Computed values

intermetallic Ni₂WCu in P4/mmm was studied in DFT-PBEsol, where its cell volume V equals 47.72 Å³ and its number of atoms in the cell equals 4. intermetallic TiPt₃ in I4/mmm was studied in HSE12s, where its cell volume V (8 atoms) equals 119.2 Å³ and its volume per atom equals 14.90 Å³. Within DFT-PBE, cubic Laves phase Al2La in Fd-3m is found to have a unit cell volume of 542.3 Å³ and a number of formula units Z of 8. Within r²SCAN+D4, zircon-type LuPO4 in I41/amd is found to have a unit cell volume of 273.1 Å³, a number of atoms in the cell of 24 and a volume per atom of 11.38 Å³. Within DFT-HSE06, aluminum tin telluride (Al₂SnTe) in I4̄2d is found to have a unit cell volume of 484.2 Å³, a number of formula units Z of 4 and a volume per atom of 30.26 Å³. Within r²SCAN+U, LiCaCrF6 in P312 is found to have a unit-cell volume of 109.6 Å³, a number of atoms in the cell of 9 and a volume per atom of 12.18 Å³. Within DFT-PBE, intermetallic SrAu₅ in P6/mmm is found to have a cell volume V (Z = 1) of 131.3 Å³. trigonal Se in P3221 was studied in PBE+D3(BJ), where its unit cell volume (3 atoms) equals 72.71 Å³. tin platinum oxide (SnPtO₄) in Cmmm was studied in SevenNet-0 (machine-learned potential), where its unit cell volume equals 146.7 Å³ and its number of atoms in the cell equals 12. intermetallic Hf₅Zn in P6̄2m was studied in DFT-HSE06, where its unit-cell volume equals 128.9 Å³ and its number of formula units Z equals 1. Within DFT-r2SCAN, VPt8 in I4/mmm is found to have a cell volume V (18 atoms) of 269.6 Å³. tantalum niobium carbide (TaNb₃C₄) in P6̄m2 was studied in DFT-PBE, where its cell volume equals 105.8 Å³ and its number of formula units Z equals 1. cubic titania in Fm3̄m was studied in revPBE, where its conventional cell volume (12 atoms) equals 115.0 Å³ and its volume per atom equals 9.584 Å³. Within DFT-PBE, platinum nickel silicide (PtNiSi₂) in Pmc2₁ is found to have a cell volume (8 atoms) of 110.2 Å³. Within rev-vdW-DF2, Mo₃SeSnTe₇ in P3m1 is found to have a unit-cell volume of 308.9 Å³, a number of formula units Z of 1 and a volume per atom of 25.74 Å³. Pt7Cu5 in C2/m was studied in DFT-r2SCAN, where its volume of the unit cell (Z = 2) equals 333.6 Å³. Within PET-OMAD-S (machine-learned potential), intermetallic TaNbRu₆ in P4/mmm is found to have a cell volume (8 atoms) of 114.2 Å³. HgMg₃S₃Se in R3m was studied in B3LYP, where its volume of the conventional unit cell (hexagonal axes) equals 603.1 Å³ and its number of formula units Z equals 3. intermetallic CaCu₅In in I4̄m2 was studied in DFT-r2SCAN, where its cell volume V (Z = 2) equals 217.8 Å³. Within DFT-HSE06, BaIrRhGa5 in C2/m is found to have a cell volume (32 atoms) of 647.2 Å³. indium aluminum nitride (In₄AlN₅) in Cm was studied in DFT-PBEsol, where its cell volume V (20 atoms) equals 286.9 Å³ and its volume per atom equals 14.35 Å³. bromargyrite (silver(I) bromide) was studied in r²SCAN+D4, where its volume of the conventional unit cell (8 atoms) equals 190.4 Å³. Within DFT-r2SCAN, vanadium nickel phosphide (V₃Ni₄P₄) in Pm is found to have a cell volume V of 136.0 Å³, a number of formula units Z of 1 and a volume per atom of 12.36 Å³. intermetallic Mn₆Fe₇ in R3̄m was studied in DFT-r2SCAN, where its unit cell volume (hexagonal axes, 39 atoms) equals 500.8 Å³ and its volume per atom equals 12.84 Å³.